PET-OMat-S (machine-learned potential) predicts that trigonal Ag2PtMg6 in P-3m1 has a volume of the conventional unit cell of 172.4 Å³ and a number of atoms in the cell of 9.
DFT-r2SCAN predicts that Ba3SrCa2Mo2O12 in P-4m2 has a unit cell volume of 293.0 Å³ and a number of atoms in the cell of 20.
DFT-HSE06 predicts that orthorhombic CoZrHf2 in Cmc21 has a volume of the unit cell of 312.4 Å³ and a number of formula units Z of 4.
PET-OMat-S (machine-learned potential) predicts that InAl2Sb2As in Imm2 has a cell volume V (12 atoms) of 357.6 Å³.
SOGGA gives tetragonal OsMnTa2 in P4/mmm a unit cell volume of 58.92 Å³ and a number of formula units Z of 1.
SevenNet-l3i5 (machine-learned potential) gives CoAg3Cu2Sn6 in P-3m1 a conventional cell volume of 253.3 Å³ and a number of formula units Z of 1.
DFT-r2SCAN predicts that trigonal In3Pd2 in P-3m1 has a unit cell volume of 100.2 Å³ and a number of formula units Z of 1.
r²SCAN+rVV10 predicts that monoclinic Bi2GdI4Br in P21/m has a volume of the conventional unit cell of 617.6 Å³, a number of atoms in the cell of 16 and a volume per atom of 38.60 Å³.
HSEsol gives orthorhombic MoTiN in Imma a cell volume V (12 atoms) of 138.4 Å³.
DFT-r2SCAN gives tetragonal Au2MoMg in P4/mmm a conventional cell volume of 66.44 Å³ and a number of formula units Z of 1.
HSE06+D3(BJ) predicts that orthorhombic ZrSO in Pnma has a unit cell volume of 189.8 Å³ and a number of atoms in the cell of 12.
DFT-HSE06 gives Zr2N2S in P-3m1 a volume of the unit cell of 72.11 Å³ and a number of formula units Z of 1.
DFT-r2SCAN gives Pd3Ni3GeSi2 in P-62m a unit cell volume (9 atoms) of 115.1 Å³.
PBE+U predicts that monoclinic Cd2La2GdAs6 in C2/m has a unit-cell volume (Z = 4) of 1078 Å³.
DFT-HSE06 predicts that cubic Sn2La in Fd-3m has a unit cell volume (Z = 8) of 685.2 Å³ and a volume per atom of 28.55 Å³.
r²SCAN+rVV10 predicts that Ti2TeSe6 in C2/m has a unit-cell volume (18 atoms) of 444.1 Å³.